DFT results

a-SiO2/(Sc,Tl)Ox/a-HfO2 (Sc:Tl = 50:50 in the interlayer) / DFT (r2SCAN) (remark: a learned potential made the glass) / threshold-voltage change (ΔVTH): -0.686 V / Δt (thickness added to the stack): 2.38 angstrom / excess energy per cation over the crystalline oxide: -0.179 eV
a-SiO2/(Al,Dy)Ox/a-HfO2 (Al:Dy = 75:25 in the interlayer) / DFT (r2SCAN) (remark: a learned potential made the glass) / threshold-voltage change (ΔVTH): -0.002 V / Δt (thickness added to the stack): 2.11 angstrom / excess energy per cation over the crystalline oxide: 0.316 eV